| compound | symmetry | theory | volume of the unit cell (hexagonal axes, 24 atoms) [Å³] |
|---|---|---|---|
| PbIrF6 | R-3 | r2SCAN | 375.0 |